Simulation summary

crystal  symmetry  system  functional  result
VSi<sub>2</sub>C<sub>3</sub>  Cmc2<sub>1</sub>  -  PBEsol+DMFT  electronic specific-heat coefficient γ 12.540 mJ/(mol K²)
Zr<sub>2</sub>Nb<sub>4</sub>In<sub>3</sub>C<sub>3</sub>  C2/c  -  r2SCAN meta-GGA  energy above the convex hull 0.0 meV atom⁻¹; atomisation energy per atom 6.24 eV per atom; DOS at the Fermi level 0.34 per eV per atom; γ<sub>bare</sub> 9.6 mJ/(mol K²); density ρ 7.83 g/cm³
Th<sub>2</sub>TlH<sub>4</sub>  I4/mcm  -  r2SCAN meta-GGA  energy above the convex hull 0.0 meV atom⁻¹; atomisation energy per atom 3.85 eV per atom; DOS at the Fermi level 0.19 per eV per atom; γ<sub>bare</sub> 3.08 mJ/(mol K²); density ρ 11.19 g/cm³; ΔE<sub>f</sub> with SOC -0.538 eV per atom
Zr2PdPt5  Pbam  -  r2SCAN meta-GGA  energy above the convex hull 6 meV atom⁻¹; atomisation energy per atom 6.56 eV per atom; DOS at the Fermi level 0.13 per eV per atom; γ<sub>bare</sub> 2.48 mJ/(mol K²); density ρ 16.19 g/cm³; ΔE<sub>f</sub> with SOC -1.045 eV per atom
FeNi3Pt12  P4/mmm  -  r2SCAN meta-GGA  energy above the convex hull 21 meV atom⁻¹; atomisation energy per atom 5.56 eV per atom; DOS at the Fermi level 1.25 per eV per atom; γ<sub>bare</sub> 47.2 mJ/(mol K²); density ρ 18.56 g/cm³; ΔE<sub>f</sub> with SOC -0.126 eV per atom
Sc<sub>2</sub>Fe<sub>2</sub>Ga  Immm  -  r2SCAN meta-GGA  energy above the convex hull 180 meV atom⁻¹; atomisation energy per atom 4.24 eV per atom; DOS at the Fermi level 0.64 per eV per atom; γ<sub>bare</sub> 7.55 mJ/(mol K²); density ρ 5.39 g/cm³
Sc<sub>8</sub>Ru<sub>2</sub>Pt  Imm2  -  r2SCAN meta-GGA  energy above the convex hull 26 meV atom⁻¹; atomisation energy per atom 5.13 eV per atom; DOS at the Fermi level 1.02 per eV per atom; γ<sub>bare</sub> 26.3 mJ/(mol K²); density ρ 5.65 g/cm³; ΔE<sub>f</sub> with SOC -0.540 eV per atom
Ca2Mg3Pt2Ga  Cm  -  r2SCAN meta-GGA  energy above the convex hull 32 meV atom⁻¹; atomisation energy per atom 3.66 eV per atom; DOS at the Fermi level 0.50 per eV per atom; γ<sub>bare</sub> 9.44 mJ/(mol K²); density ρ 5.86 g/cm³; ΔE<sub>f</sub> with SOC -0.708 eV per atom
HfTiMnC  I4mm  double counting: fixed, bands: pbesol, kelvin: 600  PBEsol+DMFT at 600 K with a fixed double counting  spectral weight on magnetic ions normalised to the total at the poorer edge of the DMFT energy gap, assigned 0 if there is no gap or a broad band sets it 0.00 %; electronic heat capacity coefficient by DMFT 19.6 mJ/(mol K²)
Y<sub>3</sub>ZrNi<sub>8</sub>  R3m  -  r2SCAN meta-GGA  energy above the convex hull 38 meV atom⁻¹; atomisation energy per atom 4.96 eV per atom; DOS at the Fermi level 0.54 per eV per atom; γ<sub>bare</sub> 15.4 mJ/(mol K²); density ρ 7.79 g/cm³
CaPdAlSi<sub>2</sub>  I-4m2  -  r2SCAN meta-GGA  energy above the convex hull 0.0 meV atom⁻¹; atomisation energy per atom 4.48 eV per atom; DOS at the Fermi level 0.21 per eV per atom; γ<sub>bare</sub> 2.50 mJ/(mol K²); density ρ 4.35 g/cm³
SrYRh2  P4/mmm  -  r2SCAN meta-GGA  energy above the convex hull 100 meV atom⁻¹; atomisation energy per atom 4.70 eV per atom; DOS at the Fermi level 0.41 per eV per atom; γ<sub>bare</sub> 3.92 mJ/(mol K²); density ρ 7.37 g/cm³
LuY<sub>2</sub>Fe<sub>9</sub>  R-3m  -  PBEsol+DMFT  electronic specific-heat coefficient γ 223.1 mJ/(mol K²)
C4H4Li2O6  C2221  -  r2SCAN+rVV10  C<sub>V</sub> at 50 K 29 J/(mol K); C<sub>V</sub> at 100 K 69 J/(mol K); C<sub>V</sub> at 200 K 133 J/(mol K); C<sub>V</sub> at 298 K 184 J/(mol K); C<sub>V</sub> at 600 K 280 J/(mol K); C<sub>V</sub> at 1000 K 334 J/(mol K)
Fe2YO  Imma  -  PBEsol+DMFT  electronic specific-heat coefficient γ 59.92 mJ/(mol K²)
Zr2Mn12P7  P-6  -  r2SCAN meta-GGA  energy above the convex hull 0.0 meV atom⁻¹; atomisation energy per atom 4.26 eV per atom; DOS at the Fermi level 0.36 per eV per atom; γ<sub>bare</sub> 18.1 mJ/(mol K²); density ρ 6.40 g/cm³